First-principles data

Compound, Theory, Remark, Thermopower at 300 K [μV/K]
amorphous Cu₂₁Mg₂₃N₂₈Ti₂₈, DFT (r2SCAN), a learned potential made the glass; the alloy has partly unmixed; some cells are partly ordered; not converged, -3.6
amorphous Zr62Cu38, DFT (r2SCAN), a learned potential made the glass; not converged, 0.4
amorphous Si₁₁Ti₃₃Zr₅₆, DFT (r2SCAN), a learned potential made the glass; not converged, 2.9